{"formula": "CoSi2(110) grown on Cu3Au(110)", "xc": "r²SCAN+rVV10", "work of interfacial separation [J/m2]": 3.09, "d_min (film–substrate) [Å]": 2.32, "contact potential difference (CPD) [eV]": 0.544}
{"formula": "CuAl2-type diiron boride", "xc": "WC", "magnetic moment per atom [μB/atom]": 1.20, "measured": "saturation moment per atom = 1.27 μB (CuAl2 type)"}